DFT results

r²SCAN+U run on Ba2CuF14Fe2Zn (C2/c) finished: bulk modulus = 62 GPa
r2SCAN run on Ga4LuNi (Cmcm) finished: bulk modulus = 103 GPa